First-principles data

According to DFT-r2SCAN, ErSi2 in Cmcm, #63 has a cell volume (Z = 4) of 233.9 Å³.

According to DFT-r2SCAN, ZrNi2Ge2 in I4/mmm, #139 has a cell volume (Z = 2) of 146.5 Å³.

According to HSEsol, HfRh in Pm-3m, #221 has a cell volume (2 atoms) of 33.70 Å³.

At the DFT-PBEsol level, CuGaSi2O6 in R3, #146 shows a cell volume (hexagonal axes, 30 atoms) of 268.2 Å³.